{"compound": "Ti6Co2Ir", "space_group": "Immm", "method": "r2SCAN", "calculated band-gap energy (incl. SOC) [eV]": 0.00}
{"compound": "CaGdPt2", "space_group": "P4/mmm", "method": "r2SCAN", "calculated band-gap energy (incl. SOC) [eV]": 0.00}
{"compound": "Cu2Cd0.333Mg0.667SiSe4", "space_group": "Pmn2_1", "system": "random-alloy phase", "method": "HSE06", "calculated band-gap energy (incl. SOC) [eV]": 1.89, "calculated band-gap bowing [eV]": 0.09}
{"compound": "Y6As2Te3Se", "space_group": "C2/m", "method": "HSE06", "calculated band-gap energy (incl. SOC) [eV]": 0.00}
{"compound": "La6BiSb2As3", "space_group": "C2/m", "method": "HSE06", "calculated band-gap energy (incl. SOC) [eV]": 0.00}
{"compound": "La3GeTe2", "space_group": "C2/c", "method": "HSE06", "calculated band-gap energy (incl. SOC) [eV]": 0.00}
{"compound": "Ac2Fe3CoSi4", "space_group": "P-4m2", "method": "r2SCAN", "calculated band-gap energy (incl. SOC) [eV]": 0.00}
{"compound": "Rb2LiSnAs2", "space_group": "Ibam", "method": "HSE06", "calculated band-gap energy (incl. SOC) [eV]": 0.00}
{"compound": "RhZnSn", "space_group": "P4/nmm", "method": "r2SCAN", "calculated band-gap energy (incl. SOC) [eV]": 0.00}
{"compound": "PtTe2Se2", "space_group": "C2/m", "method": "HSE06", "calculated band-gap energy (incl. SOC) [eV]": 0.00}
{"compound": "VIr2Zn", "space_group": "P4/mmm", "method": "r2SCAN", "calculated band-gap energy (incl. SOC) [eV]": 0.00}
{"compound": "Ga27As25N2", "space_group": "P1", "method": "HSE06", "calculated band-gap energy (incl. SOC) [eV]": 0.76}
{"compound": "zinc tin arsenide", "space_group": "I-42d", "method": "dielectric-dependent hybrid r²SCAN", "calculated fundamental gap including SOC [eV]": 0.65, "measured": "band gap = 0.73 eV (chalcopyrite, at Γ)"}
{"compound": "1T-tantalum carbosulfide", "method": "HSE06", "calculated band-gap energy (incl. SOC) [eV]": 0.00}
{"compound": "Sr2Pt3SnGe4", "space_group": "P-4m2", "method": "r2SCAN", "calculated band-gap energy (incl. SOC) [eV]": 0.00}
{"compound": "NiZr2Te4", "space_group": "Cm", "method": "HSE06", "calculated band-gap energy (incl. SOC) [eV]": 0.00}
{"compound": "MoSe1.767Te0.233", "space_group": "P63/mmc", "system": "random alloy", "method": "HSE06", "calculated band-gap energy (incl. SOC) [eV]": 1.37, "calculated minimum direct band gap [eV]": 1.75, "calculated band-gap bowing [eV]": -0.14}
{"compound": "Sn5Se5S", "space_group": "C2/m", "method": "r²SCAN+rVV10", "calculated band-gap energy (incl. SOC) [eV]": 0.00}
{"compound": "ordered Zr0.2Ti0.8Ir", "space_group": "P4/mmm", "method": "r2SCAN", "calculated band-gap energy (incl. SOC) [eV]": 0.00}
{"compound": "CaLaCuSn", "space_group": "F-43m", "method": "r2SCAN", "calculated band-gap energy (incl. SOC) [eV]": 0.00}
{"compound": "Yb2Ru3RhSi4", "space_group": "P-4m2", "method": "r2SCAN", "calculated band-gap energy (incl. SOC) [eV]": 0.00}
{"compound": "SrPtGaGe2", "space_group": "I-4m2", "method": "r2SCAN", "calculated band-gap energy (incl. SOC) [eV]": 0.00}
{"compound": "Pb5GeBr12", "space_group": "C2/m", "method": "r²SCAN+rVV10", "calculated band-gap energy (incl. SOC) [eV]": 2.15}
{"compound": "ScTa2Al4", "space_group": "I4/mmm", "method": "r2SCAN", "calculated band-gap energy (incl. SOC) [eV]": 0.00}
{"compound": "Ag3Ir5S9", "space_group": "P31m", "method": "HSE06", "calculated band-gap energy (incl. SOC) [eV]": 1.56, "ρ_calc [g/cc]": 8.07, "decomposition energy ΔE_d (compound minus competing phases) [meV atom⁻¹]": 64}
{"compound": "Ba5BiI5", "space_group": "C2/m", "method": "HSE06", "calculated band-gap energy (incl. SOC) [eV]": 0.00}
{"compound": "CuAl0.625Ga0.375Te2", "space_group": "I-42d", "system": "random-alloy phase", "method": "HSE06", "calculated band-gap energy (incl. SOC) [eV]": 1.64, "calculated band-gap bowing [eV]": 0.59}
{"compound": "SrInAlGe2", "space_group": "P3m1", "method": "HSE06", "calculated band-gap energy (incl. SOC) [eV]": 0.00}
{"compound": "La6Au2Al", "space_group": "Immm", "method": "r2SCAN", "calculated band-gap energy (incl. SOC) [eV]": 0.00}
{"compound": "MgHfNb2N4", "space_group": "P2/m", "method": "r2SCAN", "calculated band-gap energy (incl. SOC) [eV]": 0.00}
{"compound": "Ba4SiI3", "space_group": "P2/c", "method": "r²SCAN+rVV10", "calculated band-gap energy (incl. SOC) [eV]": 0.00}
{"compound": "Na2TlCaF8", "space_group": "Pmmm", "method": "r2SCAN", "calculated band-gap energy (incl. SOC) [eV]": 0.00}